1. AcHgIn (space group P6$_{3}$mc): r2SCAN+rVV10 total magnetic moment per formula unit 0.00 μB
2. Nb$_{2}$S$_{6}$Ti (space group P3m1): r2SCAN+rVV10 total magnetic moment per formula unit 0.00 μB
3. Na2BaMgI6 (space group R3): r2SCAN total magnetic moment per formula unit 0.00 μB
4. O$_{6}$Pb$_{3}$Sn (space group R3): r2SCAN total magnetic moment per formula unit 0.00 μB
5. In$_{3}$Ti$_{5}$Zn (space group P6$_{3}$/mcm): PBE total magnetic moment per formula unit 0.00 μB
6. Mn$_{3}$Si (space group P6$_{3}$/mmc): r2SCAN total magnetic moment per formula unit 2.38 μB
7. Au$_{5}$Na$_{3}$S$_{4}$ (space group Ccc2): r2SCAN total magnetic moment per formula unit 0.00 μB
8. Co$_{4}$Ti$_{3}$ (space group I4/mmm): PBEsol+SOC (remark: another spin order may be lower) total magnetic moment per formula unit 4.98 μB
9. S$_{8}$Sb$_{2}$Ti$_{3}$ (space group R-3m): HSE06+D3 (remark: the magnetic order is undecided) total magnetic moment per formula unit 2.00 μB
10. HgRb$_{2}$Te$_{2}$ (space group Ibam): r2SCAN+rVV10 total magnetic moment per formula unit 0.00 μB
11. NbVCl6 (space group P-31m): r2SCAN+U+rVV10 (remark: the magnetic order is undecided) total magnetic moment per formula unit 2.0 μB
12. IrSSb (space group Pca2$_{1}$): r2SCAN+rVV10 total magnetic moment per formula unit 0.00 μB